## Ir$_7$Ti$_4$Si$_6$ [Im$\bar{3}$m, No. 229]
DFT-r2SCAN results
unit cell volume (Z = 2): 489.6 Å³

## SiI$_4$ [Pa$\bar{3}$, No. 205]
HSE06+D3 results
unit cell volume: 1575 Å³
number of formula units Z: 8

## Y8ZnTe4S3 [R-3m]
r²SCAN+rVV10 results
unit cell volume (hexagonal axes): 1217 Å³
number of atoms in the cell: 48

## KAuC2 [P4/mmm]
PET-OMat-S (machine-learned potential) results
unit cell volume: 98.99 Å³
number of atoms in the cell: 4
volume per atom: 24.75 Å³

## Pd$_3$Ra [R$\bar{3}$m, No. 166]
DFT-r2SCAN results
unit cell volume (hexagonal axes): 763.2 Å³
number of atoms in the cell: 36

## MoWN2 [P-6m2]
PET-OMAD-S (machine-learned potential) results
unit cell volume: 45.92 Å³
number of atoms in the cell: 4
volume per atom: 11.48 Å³

## Sn$_2$Ag [Fm$\bar{3}$m, No. 225]
DFT-PBEsol results
unit cell volume: 297.7 Å³
number of formula units Z: 4
volume per atom: 24.81 Å³

## PuSc$_3$Na$_4$S$_8$ [R$\bar{3}$m, No. 166]
DFT-r2SCAN results
unit cell volume (hexagonal axes, 48 atoms): 1010 Å³

## NiAs-type MoN [P63/mmc]
PET-OMat-S (machine-learned potential) results
unit cell volume (Z = 2): 40.18 Å³

## CuZrSi$_2$ [P4/nmm, No. 129]
PET-OMAD-S (machine-learned potential) results
unit cell volume: 120.7 Å³
number of atoms in the cell: 8

## Ba$_2$SO [P4/mmm, No. 123]
PET-OMAD-S (machine-learned potential) results
unit cell volume: 108.7 Å³
number of formula units Z: 1

## FeAgS$_2$ [I$\bar{4}$, No. 82]
r²SCAN+rVV10 results
unit cell volume: 327.1 Å³
number of formula units Z: 4

## Pb [Im-3m]
PET-OMAD-S (machine-learned potential) results
unit cell volume: 59.80 Å³
number of atoms in the cell: 2

## Fe$_6$Sr$_4$TeO$_{16}$ [Fmm2, No. 42]
PBE+U results
unit cell volume: 2036 Å³
number of atoms in the cell: 108

## La$_5$LiSi$_4$ON$_{10}$ [P1, No. 1]
DFT-r2SCAN results
unit cell volume (21 atoms): 287.7 Å³

## MoNb$_2$O$_6$ [Pbcn, No. 60]
DFT-r2SCAN results
unit cell volume (Z = 4): 411.1 Å³
volume per atom: 11.42 Å³